According to SevenNet-l3i5 (machine-learned potential), Ac2NOCl (space group P3m1, no. 156) has a C44 of 5.74 GPa, a Poisson's ratio from the Hill-averaged bulk and shear moduli of 0.339, a longitudinal sound velocity v_l (polycrystalline) of 2.755 km s⁻¹, an aggregate shear-wave velocity V_S of 1.361 km s⁻¹ and a Debye temperature from elastic wave velocities of 158.3 K.
According to PET-OMat-S (machine-learned potential), In4GaP5 (space group I-4, no. 82) has a C44 of 45.15 GPa, a Poisson's ratio from the Hill-averaged bulk and shear moduli of 0.266, a H_V (empirical estimate) of 5.148 GPa, a longitudinal sound velocity v_l (polycrystalline) of 4.871 km s⁻¹, an aggregate shear-wave velocity V_S of 2.751 km s⁻¹ and a Debye temperature from elastic wave velocities of 310.7 K.
According to PET-OMat-S (machine-learned potential), Cs3K2AuBi2 (space group R-3m) has a C44 of 3.81 GPa, a Poisson's ratio from the Hill-averaged bulk and shear moduli of 0.289, a longitudinal sound velocity v_l (polycrystalline) of 2.005 km s⁻¹, an aggregate shear-wave velocity V_S of 1.092 km s⁻¹ and a Debye temperature from elastic wave velocities of 101.9 K.
According to rVV10, InSnCrF6 (space group P3, no. 143) has a C44 of 13.53 GPa, a maximum spin magnetic moment on a single atom of 2.492 Bohr magnetons and a Poisson's ratio from the Hill-averaged bulk and shear moduli of 0.275.
At the PET-MAD-S 1.6+D3(BJ) (machine-learned potential) level, La2YAlO6 (space group R-3) shows a C44 of 34.61 GPa, a Poisson's ratio from the Hill-averaged bulk and shear moduli of 0.367, a longitudinal sound velocity v_l (polycrystalline) of 5.771 km s⁻¹, an aggregate shear-wave velocity V_S of 2.643 km s⁻¹ and a Debye temperature from elastic wave velocities of 378.0 K.
At the EAM (force field) level, TaW6Al (space group R-3m, no. 166) shows a C44 of 104.4 GPa, a Poisson's ratio from the Hill-averaged bulk and shear moduli of 0.304, a longitudinal sound velocity v_l (polycrystalline) of 4.880 km s⁻¹, an aggregate shear-wave velocity V_S of 2.591 km s⁻¹ and a Debye temperature from elastic wave velocities of 338.8 K.
At the PET-OMAD-S+D3(BJ) (machine-learned potential) level, Cd3Hg2STe4 (space group R3m) shows a C44 of 10.55 GPa, a Poisson's ratio from the Hill-averaged bulk and shear moduli of 0.383, a longitudinal sound velocity v_l (polycrystalline) of 3.074 km s⁻¹, an aggregate shear-wave velocity V_S of 1.340 km s⁻¹ and a Debye temperature from elastic wave velocities of 143.1 K.
At the PET-OMat-S (machine-learned potential) level, Y2ScAlO6 (space group R-3, no. 148) shows a C44 of 63.16 GPa, a Poisson's ratio from the Hill-averaged bulk and shear moduli of 0.267, a longitudinal sound velocity v_l (polycrystalline) of 7.088 km s⁻¹, an aggregate shear-wave velocity V_S of 3.998 km s⁻¹ and a Debye temperature from elastic wave velocities of 584.0 K.
According to GGA-PBEsol, CdP2 (space group I4_122, no. 98) has a C44 of 42.21 GPa, a highest Gamma-point phonon wavenumber of the calculated cell of 445.2 cm⁻¹ and a Poisson's ratio from the Hill-averaged bulk and shear moduli of 0.281.
At the PET-MAD-S 1.6+D3(BJ) (machine-learned potential) level, Bi4P2S3 (space group P-3m1, no. 164) shows a C44 of 27.07 GPa and a Poisson's ratio from the Hill-averaged bulk and shear moduli of 0.264.
At the PET-MAD-S 1.6 (machine-learned potential) level, YSc2InN4 (space group P4/mmm) shows a C44 of 137.6 GPa, a Poisson's ratio from the Hill-averaged bulk and shear moduli of 0.206, a longitudinal sound velocity v_l (polycrystalline) of 7.861 km s⁻¹, an aggregate shear-wave velocity V_S of 4.784 km s⁻¹ and a Debye temperature from elastic wave velocities of 676.6 K.
At the MACE-MPA-0 (machine-learned potential) level, ScPt2In (space group I-4m2, no. 119) shows a C44 of 34.37 GPa, a Poisson's ratio from the Hill-averaged bulk and shear moduli of 0.376, a longitudinal sound velocity v_l (polycrystalline) of 3.807 km s⁻¹, an aggregate shear-wave velocity V_S of 1.699 km s⁻¹ and a Debye temperature from elastic wave velocities of 219.0 K.
At the PET-OMAD-S (machine-learned potential) level, CdIn2SiAs4 (space group I-42m) shows a C44 of 35.90 GPa, a Poisson's ratio from the Hill-averaged bulk and shear moduli of 0.297, a longitudinal sound velocity v_l (polycrystalline) of 4.189 km s⁻¹, an aggregate shear-wave velocity V_S of 2.252 km s⁻¹ and a Debye temperature from elastic wave velocities of 252.9 K.
At the PET-OMat-S (machine-learned potential) level, Mg3Y3AgCuZn (space group P-6, no. 174) shows a C44 of 33.42 GPa, a Poisson's ratio from the Hill-averaged bulk and shear moduli of 0.327, a longitudinal sound velocity v_l (polycrystalline) of 4.222 km s⁻¹, an aggregate shear-wave velocity V_S of 2.139 km s⁻¹ and a Debye temperature from elastic wave velocities of 252.5 K.
At the PET-OMat-S (machine-learned potential) level, Ti2Pt (space group I4/mmm, no. 139) shows a C44 of 82.21 GPa, a highest Gamma-point phonon wavenumber of the calculated cell of 309.2 cm⁻¹, a Poisson's ratio from the Hill-averaged bulk and shear moduli of 0.326, a longitudinal sound velocity v_l (polycrystalline) of 4.801 km s⁻¹, an aggregate shear-wave velocity V_S of 2.440 km s⁻¹ and a Debye temperature from elastic wave velocities of 322.8 K.
At the HSE level, CaRu3SnGe (space group P-6m2, no. 187) (remark: doubtful) shows a C44 of 84.06 GPa, a Poisson's ratio from the Hill-averaged bulk and shear moduli of 0.287, a longitudinal sound velocity v_l (polycrystalline) of 5.299 km s⁻¹, an aggregate shear-wave velocity V_S of 2.895 km s⁻¹ and a Debye temperature from elastic wave velocities of 362.8 K.
At the PET-OMat-S (machine-learned potential) level, BaCu2P2 (space group I4/mmm, no. 139) shows a C44 of 41.72 GPa, a Poisson's ratio from the Hill-averaged bulk and shear moduli of 0.275, a longitudinal sound velocity v_l (polycrystalline) of 4.433 km s⁻¹, an aggregate shear-wave velocity V_S of 2.469 km s⁻¹ and a Debye temperature from elastic wave velocities of 304.8 K.
According to PET-OMat-S (machine-learned potential), YPd5Te (space group P4/mmm, no. 123) has a C44 of 47.17 GPa, a Poisson's ratio from the Hill-averaged bulk and shear moduli of 0.360, a longitudinal sound velocity v_l (polycrystalline) of 4.105 km s⁻¹, an aggregate shear-wave velocity V_S of 1.919 km s⁻¹ and a Debye temperature from elastic wave velocities of 242.5 K.
At the PET-OMat-S (machine-learned potential) level, PtZn2Ge (space group P6_3/mmc, no. 194) shows a C44 of 18.77 GPa, a Poisson's ratio from the Hill-averaged bulk and shear moduli of 0.410, a longitudinal sound velocity v_l (polycrystalline) of 3.685 km s⁻¹, an aggregate shear-wave velocity V_S of 1.438 km s⁻¹ and a Debye temperature from elastic wave velocities of 190.6 K.
At the PET-OMat-S (machine-learned potential) level, CrNb2CN2 (space group I4/mmm) shows a C44 of 64.39 GPa, a Poisson's ratio from the Hill-averaged bulk and shear moduli of 0.307, a longitudinal sound velocity v_l (polycrystalline) of 7.017 km s⁻¹, an aggregate shear-wave velocity V_S of 3.701 km s⁻¹ and a Debye temperature from elastic wave velocities of 559.9 K.